Computed values

KZnAs (space group P6̄m2), (0001)-oriented surface by r2SCAN+rVV10 → surface ionization potential (IP) 1.04 eV
KCuIrBr₆ (space group C2) by r2SCAN+rVV10 → calculated minimum vertical gap between the valence and conduction bands 0.24 eV, calculated fundamental gap including spin–orbit effects 0.19 eV
ordered Hg₀.₆Zn₀.₄Te (space group I4̄m2), uniaxially strained by +2.4% along [001] by DFT (r2SCAN) → frequency of the lowest Γ-point optical mode (negative values denote imaginary frequencies) 16.15 1/cm
HfO2 (space group Pca21), Ti on Hf's site next to Zr on Hf's site by hybrid DFT (HSE06) (remark: the host may rearrange around Ti_Hf(+2)) → E_b ((Ti_Hf–Zr_Hf)•• formed from Ti_Hf•• + Zr_Hf×, isolated defects minus complex) 0.00 eV
BaInAlTe₄ (space group P4/nbm) by r2SCAN+rVV10 → electron effective mass for density of states calculations 0.27 m_e, conduction-band effective DOS at 300 K 3.6e+18 cm⁻³, ΔE to next CB 1.32 eV, effective mass of a hole (m*_h) 0.91 m_e, m*_DOS,h 2.9 m_e, valence-band effective DOS at 300 K 1.2e+20 cm⁻³
Li5ReO6 (space group C2/m), interstitial H by r2SCAN with HSE06 band edges (remark: further charges may be stable) → ZPL (h⁺ capture at q = 0) 2.58 eV, lattice relaxation energy for hole capture by the 0 charge state 0.95 eV, average phonon energy for hole capture in charge state 0 84 meV, lower-bound Huang-Rhys factor for capture of a hole by the defect with charge 0 11.3, ΔE_b (classical, nonradiative hole capture, q = 0) 0.69 eV, emission maximum assuming radiative hole capture by a center of charge 0 1.63 eV
RbC (space group P6̄2m) by DFT (PBEsol) → low-frequency dielectric constant 8.9
Hf₅Co₂Ir (space group I4/mcm) by DFT (r2SCAN) → abs. cross section per particle volume (small sphere in water, 400–700 nm) 13 μm²/μm³, abs. cross section per particle volume (small sphere in water, 700–1350 nm) 4.4 μm²/μm³
molybdenum boron carbide (Mo₂BC) (space group Cmcm) by DFT (r2SCAN) (remark: Its bands change steeply within kT of the Fermi level, as in a semimetal, so the values depend strongly on where the functional puts the bands' edges) → ħω_p,a 5.6 eV, Drude plasma frequency along b 3.2 eV, c-axis plasma frequency 5.5 eV
Ta₄Co₃ (space group P6/mmm) by DFT (r2SCAN) → V/N 14.6 Å3/atom
ordered Ge₀.₂Si₀.₈C (space group I4̄) by PET-OMAD-S+D3(BJ) (machine-learned potential) → frequency of the lowest Γ-point optical mode (negative values denote imaginary frequencies) 274.9 1/cm, mean κ_lat (T = 300 K) 165.9 W/(m K), basal-plane (⊥ c) lattice thermal conductivity at T = 300 K 168.8 W/(m K), lattice thermal conductivity in the c direction at 300 K 160.1 W/(m K), average lattice thermal conductivity of the isotopically pure crystal at 300 K 212.7 W/(m K)
Hf₃Cu₂Zn₉ (space group Immm) by DFT (r2SCAN) → hafnium 5d occupation number per atom 3.7, band center ε_5d − E_F of occupied Hf states -2.12 eV, copper 3d occupation number per atom 9.8, band center ε_3d − E_F of occupied Cu states -3.41 eV, zinc 3d occupation number per atom 9.9, band center ε_3d − E_F of occupied Zn states -7.52 eV
YWN₂ (space group Pnma) by DFT (r2SCAN) → formation energy -1.25 eV/atom
LaMn₂Ir₃ (space group P6/mmm) by r2SCAN+SOC → magnetization due to electron spin 0.78 T
Ca₂Pt₃O₈ (space group R3̄m), Cl_O defect, Wyckoff site 6c, atomic coordinates 0, 0, 0.1 by r2SCAN with HSE06 band edges (remark: further charges may be stable) → 300 K emission peak width (FWHM) for capture of a VBM hole by the -1 charge state 0.48 eV
pyrite-type nickel diphosphide by DFT (r2SCAN) → G_Hill 115.2 GPa, isotropic Young's modulus in the Voigt–Reuss–Hill (VRH) scheme 277.1 GPa, elastic stiffness coefficient c11 379.7 GPa, elastic stiffness coefficient c12 43.30 GPa, elastic stiffness coefficient c44 89.04 GPa, Poisson's ratio (Hill) 0.203
Ti₂Nb₄Mo₈AlAg (space group C2/m), uniaxially strained by +1.6% along [100] by r2SCAN+SOC → mean density of states in a window of roughly ±0.4 eV centred on E_F 0.949 states/eV per atom
Ni₃Se₄O₁₀Cl₂ (space group C2/m) by r2SCAN+U → electron effective mass along a direction 17° from [101] 4.5 m_e, effective mass of electrons along the crystallographic b axis 8.8 m_e, electron effective mass along a direction 4° from [101̄] 13 m_e
Hf₂ZrN₄ (space group Cmcm), T = 600 K by DFT (r2SCAN) → v_median of heat carriers along the axis of smallest κ 1.9 km/s, median relaxation time τ of the heat carriers in the most thermally resistive direction 3.6 ps
Ba₃SrNb₂O₉ (space group P6₃/m) by DFT (r2SCAN) → energy above the convex hull 0.0 meV/atom, energy of cohesion 6.27 eV/atom, D_calc 5.56 g/cm3
Fe6InSi (space group P4/mmm) by DFT (r2SCAN) (remark: doubtful: it relaxed to a cell whose proportions differ from the given one's by over 8%; without LO-TO splitting) → maximum zone-center phonon frequency (no LO-TO splitting) 337 1/cm
Ti₄Nb₅Re (space group P4/m) by isotropic Eliashberg theory in r2SCAN → isotropic Eliashberg T_c 11.2 K
NaTlZnI₄ (space group P2₁/m) by r2SCAN+rVV10 → V/N 36.8 Å3/atom
AgCu₂PS₄ (space group Pmn2₁), Agᵢ defect, in the growth regime where the defect forms most readily by r2SCAN with HSE06 band edges → formation energy with the Fermi level at midgap 1.78 eV